PET-OMAD-S (machine-learned potential) predicts that ordered Mg0.5Zn0.5O (P3m1) has a lowest zone-center optical phonon frequency (negative if imaginary) of 122.4 cm-1, a mean linear expansion coefficient α at 300 K of 3.680 ppm/K, a heat-capacity-weighted average of the mode Grüneisen parameters at 300 K of 0.518, a Cp at 300 K of 38.76 J/(mol K) and a S_298.15 of 38.56 J/(mol K).

harmonic phonons (r2SCAN+U, with PBE+U's Born charges) gives rock-salt MnO (Fm-3m) a r2SCAN+U top-to-bottom frequency ratio of the first phonon gap (1 if gapless) of 1, a vibrational zero-point energy at the r2SCAN+U level of 49.6 meV per atom, a phonon entropy at 298 K calculated with r²SCAN+U of 46.0 J/(mol K) and a r2SCAN+U harmonic constant-volume heat capacity at 298 K of 42.8 J/(mol K). Measurements on MnO (Fm-3m) find a standard entropy of 59.71 J/(mol K) (298.15 K) and a heat capacity of 45.4 J/(mol K) (298 K).

PET-OMAD-S (machine-learned potential) predicts that GaBP2 (R3m) has a lowest zone-center optical phonon frequency (negative if imaginary) of 115.8 cm-1, a mean linear expansion coefficient α at 300 K of 4.830 ppm/K, an in-plane (⊥ c) coefficient of linear thermal expansion at 300 K of 6.650 ppm/K, an αc at 300 K of 1.191 ppm/K, a heat-capacity-weighted average of the mode Grüneisen parameters at 300 K of 0.760 and a Cp at 300 K of 77.44 J/(mol K).

PBEsol, harmonic gives Sc3AlBr3 (Pm-3m) (element: Sc) a ratio of upper to lower edge frequency of the lowest phonon band gap (PBEsol, 1 if no gap) of 1.35, a ZPE (PBEsol) of 30.6 meV per atom, a PBEsol vibrational entropy S_vib at 298 K of 245.7 J/(mol K), a PBEsol scandium phonon band center of 178 cm-1, a PBEsol ⟨F⟩ of Sc of 93 N/m and a DFT-PBEsol per-axis ⟨u²⟩^(1/2) of Sc at T = 0 K of 0.0494 Å.